DFT results

Within DFT (LDA), LiSrSb [P4/nmm] is found to have a lowest optical phonon at the zone centre (negative if imaginary) of 75.64 cm⁻¹.
Within DFT-HSE06, zinc telluride [P6$_{3}$mc, #186] is found to have a lowest optical phonon at the zone centre (negative if imaginary) of 26.70 cm⁻¹.
Pt$_{2}$CdGa$_{2}$ [P-3m1, #164] was studied in PET-OMat-S (machine-learned potential), where its lowest optical phonon at the zone centre (negative if imaginary) equals 68.97 cm⁻¹.
Within DFT-PBEsol, In4N2PAs [I-4] (-1.5% biaxial strain in the (001) plane) is found to have a lowest optical phonon at the zone centre (negative if imaginary) of 66.25 cm⁻¹.
InGa$_{2}$P$_{2}$Sb [Imm2, #44] (-2.25% [010] uniaxial strain, lateral dimensions fixed) was studied in PET-OMAD-S (machine-learned potential), where its lowest optical phonon at the zone centre (negative if imaginary) equals 48.05 cm⁻¹.
Within EAM (force field), Co$_{4}$PdPt$_{3}$ [I4/mmm, #139] is found to have a lowest optical phonon at the zone centre (negative if imaginary) of 53.38 cm⁻¹.
LuHAt$_{2}$ [P6$_{3}$/mmc, #194] (4 GPa) was studied in r2SCAN+D3(BJ), where its lowest optical phonon at the zone centre (negative if imaginary) equals 19.88 cm⁻¹.
Within DFT-HSE06, dinickel boride [I4/mcm, #140] (-1% (001) biaxial strain) is found to have a lowest optical phonon at the zone centre (negative if imaginary) of 128.5 cm⁻¹.
Within PET-MAD-S 1.6 (machine-learned potential), W$_{4}$Rh$_{5}$Zn [P4/mmm, #123] is found to have a lowest optical phonon at the zone centre (negative if imaginary) of 49.62 cm⁻¹.
Zr$_{2}$CoPtCu$_{2}$Al$_{2}$ [P-4m2, #115] was studied in DFT-PBEsol, where its lowest optical phonon at the zone centre (negative if imaginary) equals 47.54 cm⁻¹.
In2Ga4N3Sb3 [P3m1] was studied in PET-OMat-S (machine-learned potential), where its lowest optical phonon at the zone centre (negative if imaginary) equals 24.69 cm⁻¹.
Within DFT-PBEsol, Sc$_{2}$GaAlN$_{4}$ [P4mm, #99] is found to have a lowest optical phonon at the zone centre (negative if imaginary) of 78.71 cm⁻¹.
Within DFT-PBEsol, CdHg$_{2}$S$_{3}$ [Imm2, #44] is found to have a lowest optical phonon at the zone centre (negative if imaginary) of 26.79 cm⁻¹.
MnCo2Zn4 [R-3m] was studied in MACE-MPA-0 (machine-learned potential) (remark: doubtful: the cells may differ in a second way, such as a distortion that only some of them made, so their differences needn't come from the stated change), where its lowest optical phonon at the zone centre (negative if imaginary) equals 102.0 cm⁻¹.
Within DFT-PBEsol, W$_{4}$Si$_{3}$Ge [C2/m, #12] (remark: doubtful: it relaxed to a cell whose proportions differ from the given one's by over 8%) is found to have a lowest optical phonon at the zone centre (negative if imaginary) of 89.14 cm⁻¹, an electron-phonon coupling constant λ of 0.885 and an electrons' mean free path at 300 K of 2.907 nm.
Within DFT-HSE06, SrMgAg$_{2}$Si$_{2}$ [P-3m1, #164] is found to have a lowest optical phonon at the zone centre (negative if imaginary) of 67.63 cm⁻¹.
Within PET-MAD-S 1.6 (machine-learned potential), Ba4GeS5 [I4] is found to have a lowest optical phonon at the zone centre (negative if imaginary) of -68.88 cm⁻¹.
CdAl$_{2}$Te$_{4}$ [P-42m, #111] was studied in DFT-PBEsol, where its lowest optical phonon at the zone centre (negative if imaginary) equals 48.50 cm⁻¹, its mean electronic relative permittivity equals 8.475, its mean lattice thermal conductivity at 300 K equals 3.983 W/(m K), its lattice thermal conductivity across the c axis at 300 K equals 4.803 W/(m K), its lattice thermal conductivity along the c axis at 300 K equals 2.343 W/(m K) and its mean lattice thermal conductivity at 300 K with a single isotope of each element equals 4.072 W/(m K).
Within DFT-r2SCAN, stannite Cu$_{2}$CdGeTe$_{4}$ (+1.6% [001] uniaxial strain, lateral dimensions fixed) is found to have a lowest optical phonon at the zone centre (negative if imaginary) of 45.79 cm⁻¹.
Within PET-OMAD-S (machine-learned potential), Ca$_{2}$ZnY [P4mm, #99] is found to have a lowest optical phonon at the zone centre (negative if imaginary) of 91.10 cm⁻¹.
Within DFT-PBEsol, CaLaPd$_{2}$As$_{2}$ [P-3m1, #164] is found to have a lowest optical phonon at the zone centre (negative if imaginary) of 55.88 cm⁻¹.
Cu$_{2}$HgGeSe$_{2}$Te$_{2}$ [Fmm2, #42] (-1.6% (010) biaxial strain) was studied in PET-OMAD-S (machine-learned potential), where its lowest optical phonon at the zone centre (negative if imaginary) equals 29.40 cm⁻¹.
TiRh$_{2}$Al$_{3}$ [P4/mmm, #123] (+1.5% biaxial strain in (001), no Poisson relaxation) was studied in HISS, where its lowest optical phonon at the zone centre (negative if imaginary) equals 114.3 cm⁻¹.
Within DFT-PBEsol, Sc$_{2}$TaN$_{3}$O [Immm, #71] is found to have a lowest optical phonon at the zone centre (negative if imaginary) of -347.8 cm⁻¹.